## PtFe2O6 in #58
r2SCAN+U results
energy above the convex hull: 120 meV per atom
total DOS at the Fermi energy: 0.32 per eV per atom
γ_bare: 6.93 mJ/(mol K²)
D_calc: 6.89 g/cm3
E_form (SOC): -1.082 eV per atom

## SrYTe2 in P4/mmm
r2SCAN+rVV10 results
energy above the convex hull: 88 meV per atom
E_coh: 4.54 eV per atom
total DOS at the Fermi energy: 0.36 per eV per atom
γ_bare: 3.36 mJ/(mol K²)
D_calc: 5.56 g/cm3
E_form (SOC): -1.712 eV per atom

## Pd6FeSc in #123
DFT-r2SCAN results
energy above the convex hull: 13 meV per atom
E_coh: 4.66 eV per atom
total DOS at the Fermi energy: 0.58 per eV per atom
γ_bare: 10.96 mJ/(mol K²)
D_calc: 10.2 g/cm3

## YNi2GeP in I4mm
DFT-r2SCAN results
energy above the convex hull: 4 meV per atom
E_coh: 5.06 eV per atom
total DOS at the Fermi energy: 0.42 per eV per atom
γ_bare: 4.95 mJ/(mol K²)
D_calc: 6.92 g/cm3

## Tl2FeTiO6 in R3
r2SCAN+U results
energy above the convex hull: 128 meV per atom
total DOS at the Fermi energy: 0.14 per eV per atom
γ_bare: 3.2 mJ/(mol K²)
D_calc: 8.47 g/cm3
E_form (SOC): -1.662 eV per atom

## Ga2Y2GeSi in #38
DFT-r2SCAN results
energy above the convex hull: 98 meV per atom
E_coh: 4.38 eV per atom
total DOS at the Fermi energy: 0.29 per eV per atom
γ_bare: 4.08 mJ/(mol K²)
D_calc: 5.77 g/cm3

## ZnRu2Si in #225
DFT-r2SCAN results
energy above the convex hull: 39 meV per atom
E_coh: 5.05 eV per atom
total DOS at the Fermi energy: 0.82 per eV per atom
γ_bare: 7.68 mJ/(mol K²)
D_calc: 9.65 g/cm3

## SnNiLa2N in #11
DFT-r2SCAN results
energy above the convex hull: 32 meV per atom
E_coh: 5.09 eV per atom
total DOS at the Fermi energy: 0.34 per eV per atom
γ_bare: 4.00 mJ/(mol K²)
D_calc: 6.80 g/cm3
E_form (SOC): -0.978 eV per atom

## U2PaNa3S6 in #12
DFT-r2SCAN results
energy above the convex hull: 15 meV per atom
E_coh: 4.93 eV per atom
total DOS at the Fermi energy: 0.30 per eV per atom
γ_bare: 8.5 mJ/(mol K²)
D_calc: 5.80 g/cm3
E_form (SOC): -1.736 eV per atom

## CoZr4Si in #97
DFT-r2SCAN results
energy above the convex hull: 57 meV per atom
E_coh: 5.82 eV per atom
total DOS at the Fermi energy: 0.68 per eV per atom
γ_bare: 9.60 mJ/(mol K²)
D_calc: 6.57 g/cm3

## Au6Pd in #166
DFT-r2SCAN results
energy above the convex hull: 25 meV per atom
E_coh: 3.55 eV per atom
total DOS at the Fermi energy: 0.28 per eV per atom
γ_bare: 4.69 mJ/(mol K²)
D_calc: 17.74 g/cm3
E_form (SOC): -0.032 eV per atom

## AgMg8Sc2 in #123
DFT-r2SCAN results
energy above the convex hull: 31 meV per atom
E_coh: 2.28 eV per atom
total DOS at the Fermi energy: 0.53 per eV per atom
γ_bare: 13.6 mJ/(mol K²)
D_calc: 2.61 g/cm3

## ordered Ta1.5Nb1.5Rh in #25
DFT-r2SCAN results
energy above the convex hull: 0.0 meV per atom
E_coh: 7.10 eV per atom
total DOS at the Fermi energy: 0.46 per eV per atom
γ_bare: 4.32 mJ/(mol K²)
D_calc: 12.54 g/cm3
E_form (SOC): -0.344 eV per atom

## La2Rh6GeB in Pmmn
DFT-r2SCAN results
energy above the convex hull: 82 meV per atom
E_coh: 5.73 eV per atom
total DOS at the Fermi energy: 0.54 per eV per atom
γ_bare: 12.7 mJ/(mol K²)
D_calc: 9.46 g/cm3

## AlSrBa2Si2 in #72
DFT-r2SCAN results
energy above the convex hull: 101 meV per atom
E_coh: 3.51 eV per atom
total DOS at the Fermi energy: 0.36 per eV per atom
γ_bare: 5.04 mJ/(mol K²)
D_calc: 3.78 g/cm3

## Y6As5Se in C2/m
DFT-r2SCAN results
energy above the convex hull: 0.0 meV per atom
E_coh: 5.37 eV per atom
total DOS at the Fermi energy: 0.17 per eV per atom
γ_bare: 4.7 mJ/(mol K²)
D_calc: 5.56 g/cm3